| Crystal | Space group | Case | Theory | Remark | Result | observed |
|---|---|---|---|---|---|---|
| NbWMo | P3m1 | - | r2SCAN | - | EFG tensor eigenvalue V$_{zz}$ for Nb 2.33 ×10²¹ V/m²; niobium electric field gradient (EFG) asymmetry parameter 0.00; unsigned quadrupole coupling constant (QCC) of Nb 18.0 MHz; highest-frequency Nb NQR line 3.00 MHz; EFG tensor eigenvalue V$_{zz}$ for W -3.92 ×10²¹ V/m²; tungsten electric field gradient (EFG) asymmetry parameter 0.00 | - |
| diamond cubic Si | - | C–Al complex ($\mathrm{C_{i}}$–$\mathrm{Al_{Si}}$) | HSE06 | Al_Si–C_i(+1) can rearrange into a lower defect; Al_Si–C_i can rearrange into a lower defect | net magnetic moment of the defect with charge +1 0 μ_B | - |
| Na$_3$Li$_2$AlSi$_2$O$_8$ | Cmce, No. 64 | - | r2SCAN | - | atomic volume 11.4 Å³ per atom | - |
| Zr3CoIr2Ga2Al | Amm2 | - | r2SCAN | - | PDOS(E$_F$) of zirconium 4d orbitals per eV per atom of Zr 0.55; PDOS(E$_F$) of cobalt 3d orbitals per eV per atom of Co 0.44; PDOS(E$_F$) of iridium 5d orbitals per eV per atom of Ir 0.37; PDOS(E$_F$) of gallium 4s orbitals per eV per atom of Ga 0.013; PDOS(E$_F$) of gallium 4p orbitals per eV per atom of Ga 0.34; PDOS(E$_F$) of aluminum 3p orbitals per eV per atom of Al 0.34 | - |
| K$_3$EuF$_7$ | Cm, No. 8 | - | r2SCAN | - | calculated band gap 0.34 eV | - |
| Sc$_6$P$_3$TeS$_2$ | C2/m, No. 12 | - | r2SCAN | - | reflectivity at 450 nm 32 %; reflectivity at 550 nm 28 %; reflectivity at 633 nm 26 %; reflectivity at 650 nm 26 % | - |
| BiAuS2 | R-3m | - | r2SCAN+rVV10 | - | E$_{hull}$ 91 meV per atom; E$_{coh}$ 3.34 eV/atom; D$_{calc}$ 6.97 g cm⁻³; formation enthalpy with spin-orbit coupling -0.120 eV/atom | - |
| SrMg2Sb2 | P-3m1 | interstitial Sb | HSE06 | further charges may be stable | (+2/+3) triple donor level above the valence band 0.27 eV; (+2/+3) triple donor level below the conduction band 1.23 eV; (+1/+2) double donor level above the valence band 0.42 eV; (+1/+2) double donor level below the conduction band 1.08 eV; (−1/+1) transition level above the valence band 0.89 eV; (−1/+1) transition level below the conduction band 0.61 eV | - |
| AgNa$_2$YCl$_6$ | R3, No. 146 | - | r2SCAN | - | ΔH$_f$ -2.03 eV/atom | - |
| antifluorite Mg$_2$C (331) | - | Mg termination above C | r2SCAN | - | outward relaxation of surface Mg atoms relative to the slab center -0.03 Å | - |
| Ba$_2$Mg$_3$Si$_4$ | C2/m, No. 12 | - | r2SCAN | - | average vibrational frequency of the barium atoms 90 1/cm; average vibrational frequency of the magnesium atoms 216 1/cm; average vibrational frequency of the silicon atoms 235 1/cm | - |
| ferroelectric LiTaO$_3$ | R3c, No. 161 | 10 GPa | PBEsol | - | calculated minimum direct band gap 4.083 eV | LiTaO3 (R3c) at ambient pressure: smallest direct gap 4.9 eV (298 K) |